Computed values

Ir5Sc3Si2 (P4/mbm) by DFT (r2SCAN) -> volume of the unit cell 313.6 Å³, number of atoms in the cell 20, volume per atom 15.68 Å³
WTa2N3 (R32) by SevenNet-l3i5 (machine-learned potential) -> conventional cell volume (hexagonal axes, Z = 3) 188.9 Å³
MnRhCoSi (F-43m) by DFT (r2SCAN) -> unit cell volume (16 atoms) 194.7 Å³, volume per atom 12.17 Å³
NbBi3O7 (C2221) by hybrid DFT (HSE06) -> conventional cell volume (44 atoms) 651.2 Å³, volume per atom 14.80 Å³